Simulation summary

With r2SCAN+rVV10, we obtain for the (01-12) surface of potassium cadmium chloride (K$_{4}$CdCl$_{6}$) in No. 167 (top layer Cl, then 2 K and, on the other side, top layer Cl, then K) a γ$_{avg}$ of 0.35 J m-2, a filled surface-state position with respect to the VB maximum of 0.71 eV and a mean direction-averaged surface stress (tensile positive) of 0.1 N/m.

Calculations on the (100) surface of intermetallic Pr$_{2}$Pd$_{2}$In in No. 127 (top layer In, then Pd and, on the other side, top layer Pd, then Pr) with DFT (r2SCAN) yield a γ$_{avg}$ of 1.16 J m-2 and a mean direction-averaged surface stress (tensile positive) of 0.3 N/m.

With DFT (r2SCAN), we obtain for the (111) surface of intermetallic Fe$_{2}$MoAl in No. 225 (top layer Al, then Fe and, on the other side, top layer Fe, then Mo) a γ$_{avg}$ of 2.65 J m-2 and a mean direction-averaged surface stress (tensile positive) of 1.2 N/m.

Calculations on the (0001) surface of eta-Zn$_{2}$Mg (top layer 3 Zn, then Mg and, on the other side, top layer Mg, then Zn) with DFT (r2SCAN) yield a γ$_{avg}$ of 1.01 J m-2 and a mean direction-averaged surface stress (tensile positive) of 2.0 N/m.

Calculations on the (010) surface of calcium yttrium titanium oxide (Ca$_{3}$YTi$_{4}$O$_{12}$) in No. 6 (top layer 2 O, then 2 Ti and, on the other side, top layer Ca$_{2}$O$_{2}$, then 2 O) with DFT (r2SCAN) yield a γ$_{avg}$ of 1.32 J m-2 and a mean direction-averaged surface stress (tensile positive) of 0.8 N/m.

Calculations on the (01-12) surface of intermetallic HoAu$_{3}$Al$_{7}$ in No. 167 (top layer Au, then Al and Ho and, on the other side, top layer Al, then Al and AuAl) with DFT (r2SCAN) yield a γ$_{avg}$ of 1.39 J m-2 and a mean direction-averaged surface stress (tensile positive) of 1.2 N/m.

With r2SCAN+rVV10, we obtain for the (10-11) surface of ordered HgTe$_{0.2}$Se$_{0.8}$ in No. 156 (top layer Te, then Hg, Te and Hg and, on the other side, top layer Se, then Hg, Se and Hg) a γ$_{avg}$ of 0.31 J m-2 and a mean direction-averaged surface stress (tensile positive) of 0.1 N/m.

Calculations on the (100) surface of BaPt4Ge12 in Im-3 (ending in 3 Ge (out of 4 Ge) over 4 Pt and, on the other side, ending in Ge (out of 4 Ge) over BaGe4, 4 Ge and 4 Pt) with DFT (r2SCAN) yield a γ$_{avg}$ of 0.94 J m-2 and a mean direction-averaged surface stress (tensile positive) of -0.2 N/m.

With DFT (r2SCAN), we obtain for the (110) surface of Dy2Pd2In in P4/mbm (ending in half a plane of Dy over 2 In and, on the other side, ending in half a plane of Dy over Pd) a γ$_{avg}$ of 1.36 J m-2 and a mean direction-averaged surface stress (tensile positive) of 1.1 N/m.

Calculations on the (11-21) surface of intermetallic ZrNiAl in No. 189 (top layer NiAl, then Zr and, on the other side, top layer 2 Ni, then 2 Zr) with DFT (r2SCAN) yield a γ$_{avg}$ of 1.98 J m-2 and a mean direction-averaged surface stress (tensile positive) of 1.8 N/m.

With DFT (r2SCAN), we obtain for the (10-11) surface of TiP-type HfP in No. 194 (top layer Hf, then P and, on the other side, top layer P, then Hf and P) a γ$_{avg}$ of 1.66 J m-2 and a mean direction-averaged surface stress (tensile positive) of 1.0 N/m.

Calculations on the (011) surface of intermetallic CaYAu$_{2}$Ga$_{4}$ in No. 38 (top layer a half-occupied layer of Ca, then Y and, on the other side, top layer a half-occupied layer of Ca, then Au) with DFT (r2SCAN) yield a γ$_{avg}$ of 1.22 J m-2 and a mean direction-averaged surface stress (tensile positive) of 1.4 N/m.